Computed values

Task: estimate the DFT-PBE result for NaLuO₂ [R-3m].
Answer: conventional cell volume (hexagonal axes) 162.1 Å³ and number of atoms in the cell 12

Task: estimate the DFT-PBEsol result for In₃AlO₆ [R3].
Answer: volume of the unit cell (hexagonal axes) 344.7 Å³, number of formula units Z 3 and volume per atom 11.49 Å³

Task: estimate the DFT (r2SCAN) result for Zr5Cu2In [I4/mmm].
Answer: volume of the conventional unit cell (Z = 2) 315.8 Å³ and volume per atom 19.74 Å³

Q: What does DFT (r2SCAN) give for KAg₂F₆ [Aea2]?
A: The unit cell volume (Z = 4) is 550.4 Å³.

Q: What does DFT-PBEsol give for Ga₃Al₂As₄Sb [Cm]?
A: The unit cell volume is 477.4 Å³, the number of formula units Z is 2 and the volume per atom is 23.87 Å³.

Task: estimate the DFT (r2SCAN) result for Sc₃O₃(AsO₄) [R3m].
Answer: unit cell volume (hexagonal axes) 448.5 Å³ and number of formula units Z 3

Q: What does TM give for Pb2SnSiSb4 [I-4]?
A: The unit-cell volume (16 atoms) is 431.9 Å³ and the volume per atom is 27.00 Å³.

Q: What does DFT (r2SCAN) give for K₄Pt₃O₈ [R-3m]?
A: The unit-cell volume (hexagonal axes) is 617.0 Å³, the number of atoms in the cell is 45 and the volume per atom is 13.71 Å³.

Q: What does DFT-PBE give for Ag₂Cu₂Cl₃Br [Pmm2]?
A: The volume of the conventional unit cell is 162.6 Å³ and the number of atoms in the cell is 8.

Q: What does DFT-PBE give for Th2AsI2 [R-3m]?
A: The conventional cell volume (hexagonal axes, 15 atoms) is 558.3 Å³ and the volume per atom is 37.22 Å³.

Q: What does r²SCAN+rVV10 give for PtAlCrSe₄ [P2₁/m]?
A: The cell volume is 321.2 Å³ and the number of formula units Z is 2.

Task: estimate the rMS-RPBEl result for NbWIr6 [P-6m2].
Answer: volume of the unit cell (Z = 1) 115.6 Å³

Task: estimate the PET-MAD-S 1.6 (machine-learned potential) result for LaAuN [P4/nmm].
Answer: unit cell volume 109.3 Å³, number of atoms in the cell 6 and volume per atom 18.22 Å³

Q: What does r²SCAN+D3(BJ)-ATM give for C₃H₉ClSn [P2₁/m]?
A: The volume of the conventional unit cell (Z = 2) is 327.3 Å³ and the volume per atom is 11.69 Å³.

Q: What does GFN1-xTB (tight binding) give for InGa₂P₃ [P6₃mc]?
A: The unit cell volume is 281.4 Å³, the number of atoms in the cell is 12 and the volume per atom is 23.45 Å³.

Task: estimate the r²SCAN+D3(BJ) result for Ag₂BrCl₃ [Pm].
Answer: volume of the unit cell 148.2 Å³ and number of atoms in the cell 6

Q: What does DFT (r2SCAN) give for BaSrCu2Se2F2 [P4mm]?
A: The cell volume V is 154.2 Å³ and the number of atoms in the cell is 8.

Task: estimate the PET-MAD-S 1.6 (machine-learned potential) result for InSn [Pmmn].
Answer: cell volume V 105.6 Å³, number of formula units Z 2 and volume per atom 26.40 Å³

Q: What does r²SCAN+rVV10 give for C₁₆H₂₀N₈O₈Zn [P-1]?
A: The unit-cell volume (Z = 1) is 491.8 Å³ and the volume per atom is 9.280 Å³.

Q: What does r²SCAN+U give for NaMnSbO4 [P4/nmm]?
A: The conventional cell volume is 180.7 Å³ and the number of atoms in the cell is 14.

Task: estimate the DFT-PBEsol result for BeNi [Pm-3m].
Answer: cell volume (2 atoms) 17.25 Å³

Q: What does DFT (r2SCAN) give for Li₂BaCdSb₂ [P3m1]?
A: The unit cell volume (6 atoms) is 163.1 Å³ and the volume per atom is 27.19 Å³.

Task: estimate the PET-MAD-S 1.6 (machine-learned potential) result for CuIn2 [Fm-3m].
Answer: unit cell volume 250.6 Å³ and number of formula units Z 4

Task: estimate the PBE+D3(BJ) result for Ag₂H₂PCl [Pm].
Answer: unit-cell volume 104.6 Å³ and number of formula units Z 1

Q: What does DFT-PBEsol give for RuZnO₄ [P2/c]?
A: The unit cell volume (Z = 2) is 126.0 Å³.

Q: What does DFT (r2SCAN) give for Mg₄ZnGa₅ [P4/mmm]?
A: The unit cell volume is 182.5 Å³, the number of formula units Z is 1 and the volume per atom is 18.25 Å³.

Task: estimate the r²SCAN+rVV10 result for NiAsS [Pmn2₁].
Answer: unit cell volume (Z = 2) 93.00 Å³

Task: estimate the MACE-MPA-0 (machine-learned potential) result for Pt7Cu [Fm-3m].
Answer: cell volume V (32 atoms) 486.6 Å³ and volume per atom 15.21 Å³

Task: estimate the DFT (r2SCAN) result for In₅GaSbAs₅ [P3m1].
Answer: cell volume V (12 atoms) 342.9 Å³

Task: estimate the DFT-PBEsol result for ZnCdIn₄Se₈ [C2].
Answer: cell volume (28 atoms) 765.9 Å³

Q: What does DFT (LDA) give for HgCd₂S₃ [P3m1]?
A: The unit cell volume is 144.4 Å³ and the number of atoms in the cell is 6.

Q: What does DFT-PBEsol give for HfSiC2 [P-4m2]?
A: The unit-cell volume is 51.70 Å³, the number of atoms in the cell is 4 and the volume per atom is 12.93 Å³.